compound  symmetry  method  remark  result
cubic Mn2FeSi  No. 216  SevenNet-l3i5 (machine-learned potential)  -  unit cell volume 178.1 Å³; number of formula units Z 4
rhombohedral NiAg2Mn2O6  No. 148  hybrid DFT (HSE06)  not the ground state  volume of the conventional unit cell (hexagonal axes, 33 atoms) 380.0 Å³
trigonal TaSi2C3  No. 156  PET-OMat-S (machine-learned potential)  -  unit cell volume (Z = 1) 66.80 Å³
C54-TiSi2  -  DFT (r2SCAN)  -  cell volume V (24 atoms) 335.1 Å³
cubic SrHfSn2O6  No. 216  DFT (r2SCAN)  -  unit cell volume (40 atoms) 546.6 Å³
cubic TiMo2Pt  No. 216  DFT (r2SCAN)  -  cell volume V (Z = 4) 248.3 Å³
orthorhombic ZnTaF6  No. 71  DFT (r2SCAN)  -  unit-cell volume (Z = 2) 255.3 Å³
tetragonal MnAg5Al  No. 123  hybrid DFT (HSE06)  -  cell volume V 128.9 Å³; number of atoms in the cell 7; volume per atom 18.42 Å³
hexagonal TiNbS2  No. 187  DFT (r2SCAN)  -  conventional cell volume (4 atoms) 60.84 Å³
trigonal FrKAg2Te2  No. 164  MS-B86bl  -  volume of the conventional unit cell 220.5 Å³; number of atoms in the cell 6
monoclinic Sr2Au3Ag  No. 8  MACE-MPA-0 (machine-learned potential)  -  volume of the unit cell (12 atoms) 308.1 Å³; volume per atom 25.67 Å³
triclinic Fe3Mo5O12  No. 1  r²SCAN+U  -  volume of the unit cell 227.8 Å³; number of formula units Z 1
BaSr3Mg2AsP3  Cm  DFT (PBEsol)  -  unit cell volume (20 atoms) 550.3 Å³
orthorhombic DyIrSb  No. 62  DFT (PBE)  -  volume of the conventional unit cell (12 atoms) 257.3 Å³; volume per atom 21.44 Å³
monoclinic KTl2Br4  No. 10  r²SCAN+rVV10  -  unit cell volume 274.8 Å³; number of formula units Z 1; volume per atom 39.25 Å³
tetragonal BeMn8SiB10O24Te2  No. 81  r²SCAN+U  -  volume of the conventional unit cell 513.4 Å³; number of atoms in the cell 46; volume per atom 11.16 Å³